At the r2SCAN+rVV10 level, SnAgSbTe3 (space group P2_1/m) shows an energy above hull of 52 meV/atom, a cohesive energy of 2.95 eV/atom, a density of 6.74 g/cm³ and a formation energy with spin-orbit coupling of -0.114 eV/atom. At the GGA-PBEsol level, Ni3Si2 (space group R-3m) shows a theoretical band gap of 0.00 eV. According to r2SCAN+rVV10 shifted to the HSE06 gap, RbRe3Br10 (space group C2/m) has a refractive index at long wavelengths of 2.53, an electronic permittivity of 6.39, a refractive index at 589 nm of 2.71, a birefringence at long wavelengths of 0.107, a birefringence at 589 nm of 0.430 and an onset of direct absorption at 1 per μm of 1.54 eV. At the r2SCAN+SOC level, GaCo2Nb2Sb (space group I-42d) (remark: The undoped crystal's own electrons and holes change the coefficient by 10 μV/K or more up to 10¹⁹ per cm³ at 900 K, and the second set's often at heavier doping and lower temperature too. Those values hang on the gap, and on giving electrons and holes the same relaxation time. HSE06 gives these bands a gap of 1.22 eV) shows a undoped conductivity over relaxation time (600 K) of 0.00065 ×10¹⁸ per Ω m s and a undoped conductivity over relaxation time (900 K) of 0.034 ×10¹⁸ per Ω m s. At the r²SCAN level, Co2Fe5 (space group R-3m) shows a reflectance (450 nm) of 52 %, a reflectance (550 nm) of 52 %, a reflectance (633 nm) of 54 % and a reflectance (650 nm) of 55 %. According to r²SCAN, Ni12EuB6 (space group R-3m) has an elastic constant (C11) of 336 GPa, an elastic constant (C12) of 128 GPa, an elastic constant (C13) of 122 GPa, an elastic constant (C33) of 332 GPa, an elastic constant (C44) of 109 GPa and an elastic constant (C14) of -15.3 GPa. According to r²SCAN, Ag2CuN4O12 (space group P-1) (remark: without LO-TO splitting) has a highest zone-center phonon frequency of 1512 cm-1. According to r2SCAN shifted to the HSE06 gap, AuY3S6 (space group P-1) has a refractive index at long wavelengths of 2.74, an electronic permittivity of 7.53, a refractive index at 589 nm of 3.36, a birefringence at long wavelengths of 0.595, a birefringence at 589 nm of 1.261 and an onset of direct absorption at 1 per μm of 1.64 eV.